Calculated properties

* (001) surface of In-containing Si at −4% strain and a relative Cl chemical potential of −0.12 eV: r2SCAN surface energy 0.513 J/m², clearing potential -0.921 eV, distance to a phase boundary 0.80 eV, segregation energy -0.880 eV